First-principles data

| Compound | System | Theory | Binding energy of one added N atom [eV] | Volume that one added N atom takes up [Å³] | Change of the cell's net moment with one N atom added [μB] |
|---|---|---|---|---|---|
| orthorhombic dimolybdenum carbide | interstitial N atom | r2SCAN meta-GGA | -0.57 | 4.2 | 0.00 |